Crystal, Symmetry, System, Method, Remark, Result
RuSbTe, P2_1, antimony-121 Mössbauer spectra, r2SCAN meta-GGA, -, average Mössbauer isomer shift (IS) referenced to InSb -0.23 mm/s
Y12MgCo5, Immm, -, r2SCAN meta-GGA, -, distance between nearest cobalt atoms 2.16 angstrom; Y–Co nearest-neighbor distance 2.76 angstrom; Y–Mg nearest-neighbor distance 3.43 angstrom
bixbyite In2O3, -, (H_{i}–O_{i}) defect complex, PBE0, -, complex binding energy (> 0 is attractive) for H_{i}[+] + O_{i}[0] ⇌ (H_{i}-O_{i})[+] 0.15 eV
SrCuP, P6_3/mmc, -, r2SCAN meta-GGA, -, "perceptual lightness L* 73; a* -3; CIELAB b* 1; CIE 1976 a,b chroma 3"
NiSb2, Pa-3, "(001) slab, 6.2-Å-thick slab", r2SCAN meta-GGA, -, surface energy γ 0.59 J m-2
Y3Mg3RhCuAu, P-6, -, r2SCAN meta-GGA, -, shear modulus 23.5 GPa; Young modulus 63.6 GPa; Poisson coefficient 0.35; D_calc 6.03 g cm⁻³; bulk modulus 72.7 GPa; universal elastic anisotropy index 0.70
Cd3ZnSe2Te2, Pm, "Cu substituting for Cd (site 2 of 3), 1 in 12", r2SCAN meta-GGA, -, energy of substitution 1.78 eV
Ra2AmSnO6, Fm-3m, -, r2SCAN meta-GGA, -, volume 16.0 Å³ per atom
BaTa on amorphous SiO2, -, -, r2SCAN with HSE06 band edges, a learned potential made the glass; doubtful, barrier height ΦBp 6.422 eV
Sr2IrZn3, Fmmm, -, r2SCAN meta-GGA, -, average QTAIM atomic volume of Sr 19.9 Å3; average QTAIM atomic volume of Ir 33.6 Å3; average QTAIM atomic volume of Zn 23.5 Å3
Eu6IO12, R-3, -, r2SCAN meta-GGA, -, mean Bader charge on europium atoms 2.00 e; mean Bader charge on iodine atoms 3.56 e; mean Bader charge on oxygen atoms -1.30 e
HfZrCo, Ima2, -, r2SCAN meta-GGA, -, partial DOS of Hf 5d states at EF per eV and Hf atom 0.68; partial DOS of Zr 4d states at EF per eV and Zr atom 0.75; partial DOS of Co 3d states at EF per eV and Co atom 0.50
NbSnS2Se2, P-3m1, "neutral V_{Se} defect, relative to the pure elements, supercell of 24 atoms", SevenNet-0 (machine-learned potential), doubtful: it includes the strain energy of another functional's geometry, defect formation enthalpy ΔHf 1.76 eV
AgTaO3, P4/mbm, p-type carriers, r2SCAN + spin-orbit coupling, -, thermoelectric power at 900 K and a carrier density of 1e+18 cm⁻³ 839 μV K⁻¹; thermoelectric power at 900 K and a carrier density of 1e+19 cm⁻³ 641 μV K⁻¹; thermoelectric power at 900 K and a carrier density of 1e+20 cm⁻³ 445 μV K⁻¹; thermoelectric power at 900 K and a carrier density of 1e+21 cm⁻³ 259 μV K⁻¹
Pt3Se4, R-3m, -, TM, doubtful: it includes the strain energy of another functional's geometry, ΔHf -0.29 eV per atom
CdSnSTe, Pmm2, -, r2SCAN meta-GGA, without LO-TO splitting, ω_max(Γ) 235 cm⁻¹